DFT results

- NiAsO₄ (space group No. 109), 600 K: r2SCAN+U heat-carrier mean free path (median) 12 nm, median v_g of heat-carrying phonons 4.0 km/s, median heat-carrier lifetime 2.4 ps
- MAB phase manganese aluminium boride (space group No. 65), neutral manganese-site vacancy, under manganese-rich conditions: r2SCAN ΔE_f without atomic relaxation 2.10 eV, total magnetic moment change ΔM 3 Bohr magnetons
- K₂Hg₃Cd₃PoTe₆ (space group No. 174): r2SCAN+rVV10 ΔE_f -0.5 eV atom⁻¹
- Sr₆YAl(BO₃)₆ (space group No. 148): r2SCAN temperature coefficient of the band gap at 300 K -1.60 meV/K, band gap ZPR -896 meV, band gap renormalization at 300 K -1190 meV, E_g(300 K) − E_g(0 K) -294 meV, average ion-clamped dielectric constant 3.00
- SrPd2Si2 (space group P4/nmm): MS2 D(E) averaged from about 0.2 eV below to about 0.2 eV above E_F 0.457 states/eV per atom
- La₄AgGa₃ (space group No. 123): r2SCAN volume-normalized absorption cross section of a small nanosphere in water (400–700 nm) 18 μm²/μm³, volume-normalized absorption cross section of a small nanosphere in water (700–1350 nm) 4.2 μm²/μm³
- ZnC₃O₃N₅H₅ (space group No. 9): r2SCAN+rVV10 magnetic moment 0.0 μB/atom
- Li₃OsCl₈ (space group No. 21): r2SCAN shifted to the HSE06 gap static refractive index n(0) 2.09, electronic dielectric constant 4.38, n(589 nm) 2.32, optical birefringence (λ → ∞) 0.174, birefringence at a wavelength of 589 nm 0.329, direct optical absorption onset E_onset at 1 μm⁻¹ 1.52 eV
- MgRh₂Si (space group No. 225): r2SCAN atomic volume 13 Å3/atom
- amorphous silicon aluminum oxynitride (Al/(Si+Al) = 0.12, N/(N+O) = 0.19): r2SCAN (remark: a learned potential made the glass) formation energy -2.503 eV atom⁻¹
- strontium chlorapatite (Sr₅(PO₄)₃Cl): r2SCAN u_rms of Cl along c at 298 K 0.119 Å, rms displacement of Cl perpendicular to c at 298 K 0.102 Å
- Ag₄InGa₄ (space group No. 137): r2SCAN principal component of the electric field gradient at the silver site -4.18 ×10²¹ V/m², quadrupole asymmetry parameter for silver 0.16, principal component of the electric field gradient at the indium site -14.0 ×10²¹ V/m², quadrupole asymmetry parameter for indium 0.00, magnitude of the In quadrupole coupling constant 260 MHz, position of the highest-frequency peak in the indium NQR spectrum 43.4 MHz
- TiIr₃Ga₂ (space group No. 65): r2SCAN calculated E_g^SOC 0.00 eV
- Al₅N₂P₂As (space group No. 160): vdW-DF3-opt1 atomic volume 17 Å3/atom
- Hg₃GeO₄ (space group No. 1): r2SCAN+rVV10 atomic volume 17 Å3/atom
- CaNiP2O7 (space group P-1), at 300 K: r2SCAN+U phonon frequency at 50% of cumulative κ_lat (grain size 100 nm) 83 cm^-1, phonon frequency at 90% of cumulative κ_lat (grain size 100 nm) 243 cm^-1